compound; space group; system; method; remark; result
Ho₅Au₂Sb; No. 140; -; r2SCAN; -; "reflectance at a wavelength of 450 nm 41 %; reflectance at a wavelength of 550 nm 46 %; reflectance at a wavelength of 633 nm 53 %; reflectance at a wavelength of 650 nm 54 %"
C15H10CdO6; P2/c; Cl on O's site, site 2e at 0 0.51 0.25, in equilibrium with the phases into which the crystal would decompose; r2SCAN+rVV10 with HSE06 band edges; further charges may be stable; formation energy ΔEf with the Fermi level at the center of the bandgap 1.57 eV
Ca₂AuP; No. 166; -; r2SCAN+rVV10 shifted to the HSE06 gap; -; "ordinary-ray index of refraction at a wavelength of 589 nm 3.69; nc(589 nm) 3.74"
C₂H₆N₁₀O₂; No. 2; -2% biaxial strain in the (001) plane; optB86b-vdW; doubtful; average electron effective mass 3.42 m_0
Sc₆GeTe₅; No. 12; -; MACE-MPA-0 (machine-learned potential); -; min. optical phonon freq. at Γ (imag. as negative) 61.08 1/cm
CaPb3; Pm-3m; -; HSE06 with spin–orbit coupling; -; "intrinsic thermopower at 300 K with a scattering rate proportional to the density of states 8 μV/K; intrinsic thermopower at 600 K with a scattering rate proportional to the density of states 12 μV/K; intrinsic thermopower at 900 K with a scattering rate proportional to the density of states 11 μV/K"
(110)-oriented ordered CdTe₀.₅Se₀.₅ surface; No. 122; -; r2SCAN+rVV10; -; surface formation energy 0.4 J/m²
NbW₂Mo₃; No. 65; -; r2SCAN; -; "modulus of rigidity 125 GPa; E 324 GPa; Poisson's ratio ν 0.30; volumetric mass density 12.9 g/cm^3; hydrostatic bulk modulus 271 GPa; A^U 0.20"
P-3m1 HfS2(0001) on Fm-3m PbS(111); -; -; r2SCAN+rVV10 with HSE06 band edges; -; band offset VBM(film) − VBM(substrate) -1.75 eV
Fr₂NaNdBr₆; No. 225; -; r2SCAN+rVV10; 4f levels left out; "energy above the convex hull 0.0 meV per atom; volumetric mass density 4.88 g/cm^3; SOC-corrected formation energy -2.063 eV/atom"
FePd₅; No. 65; -; r2SCAN; -; "volumetric mass density 11.16 g/cm^3; energy relative to competing phases -4 meV per atom; cohesion energy 4.33 eV/atom; total density of states (TDOS) at EF 0.69 per eV per atom"
silver bismuth sulfide (AgBiS₂); No. 141; -; r2SCAN shifted to the HSE06 gap; -; "RI (long-wavelength limit) 4.45; ion-clamped dielectric constant 19.8; refractive index at 589 nm 4.17; static electronic birefringence 1.057; birefringence (λ = 589 nm) 0.016; direct absorption onset at α = 1 μm⁻¹ 0.87 eV"
La₃AgO; No. 63; -; r2SCAN+rVV10; -; "nearest-neighbour La–O distance 2.57 Å; nearest-neighbour La–Ag distance 3.19 Å"
cubic perovskite BaRuO3; Pm-3m; -; MS-B86bl; -; calculated energy gap 0.0 eV
Ba₃MoO₆; No. 12; positive charge carriers (holes); HSE06 with spin–orbit coupling; -; "highest power factor normalised by the relaxation time at 300 K 5.8 ×10¹⁰ W/(m K² s); highest power factor normalised by the relaxation time at 600 K 18 ×10¹⁰ W/(m K² s); highest power factor normalised by the relaxation time at 900 K 26 ×10¹⁰ W/(m K² s)"
GaSb0.378As0.622; F-43m; random alloy; HSE06; -; band gap from the valence band maximum to the conduction band edge at L 1.32 eV
ScTiCu₄ZnAl; No. 123; -; r2SCAN; -; "average volume of scandium atoms by Bader partitioning 10.4 Å³; average volume of titanium atoms by Bader partitioning 10.1 Å³; average volume of copper atoms by Bader partitioning 16.6 Å³; average volume of zinc atoms by Bader partitioning 15.0 Å³; average volume of aluminum atoms by Bader partitioning 8.7 Å³"
Mg₅ZnS₅Se; No. 146; -; PBEsol; -; ΔEf -1.3 eV/atom
YMg₁₁Pt; No. 12; -; r2SCAN; -; "imaginary part of the dielectric constant due to interband transitions at 3 eV 8.0; imaginary part of the dielectric constant due to interband transitions at 5 eV 2.3"
CaFe2O4-type strontium indate (001) on a cubic boron arsenide (110) substrate; -; -; r2SCAN+rVV10; -; "ideal work of separation (W_sep) 1.79 J/m²; closest atomic contact across the interface 1.46 Å; interface dipole potential -2.16 eV"
Ba₂SrGa₂As₄; No. 12; at 300 K; r2SCAN+rVV10; -; "median free path ℓ of the phonons that carry heat 20 nm; median group speed of heat-conducting phonon modes 1.9 km/s; median phonon lifetime (heat-carrying modes) 9.9 ps"
ZnCr2O4; Fd-3m; on the r2SCAN+U structure; G0W0 from r2SCAN with spin-orbit coupling; -; calculated energy gap 3.9 eV
La₃CuGeSe₇; No. 173; -; r2SCAN; signs depend on the cell's orientation; "SHG coefficient d31 -15.5 pm/V; SHG coefficient d33 14.3 pm/V"
Ca₄AsCl₅; No. 12; -; HSE06; -; calculated energy gap 2.5 eV
YbPdSn₂; No. 63; -; r2SCAN; -; "Yb 5d PDOS per atom integrated over occupied states 1.9; band center ε_5d − EF of occupied Yb states -3.84 eV; Yb 4f PDOS per atom integrated over occupied states 13.8; band center ε_4f − EF of occupied Yb states -0.32 eV; Pd 4d PDOS per atom integrated over occupied states 9.3; band center ε_4d − EF of occupied Pd states -3.67 eV"
NbRhSn half-Heusler; -; -; HSE06; -; calculated energy gap 1.3 eV
Ba₂Ca₂Sb₂O; No. 139; -; HSE06 with spin–orbit coupling; -; "thermopower S (undoped, T = 600 K) -42 μV/K; thermopower S (undoped, T = 900 K) -48 μV/K"
KNa2Cu3P2; R-3m; -; r2SCAN+rVV10; -; directional harmonic mean hole mass ⟨1/mh*⟩⁻¹ 0.293 m_0
C₆H₁₈Cl₂N₆Pt; No. 14; -; r2SCAN+rVV10; -; "energy above the convex hull 145 meV per atom; cohesion energy 4.08 eV/atom; volumetric mass density 2.42 g/cm^3; SOC-corrected formation energy -0.263 eV/atom"
ZrHf2SSe5; P3m1; at 0.5 GPa; rVV10; -; min. optical phonon freq. at Γ (imag. as negative) 19.74 1/cm
BaMo₆Se₆; No. 174; -; r2SCAN; -; DOS(EF) 0.039 per eV per atom
TaW2Ir; P4/nmm; -; r2SCAN; -; cell volume per atom 16 Å^3/atom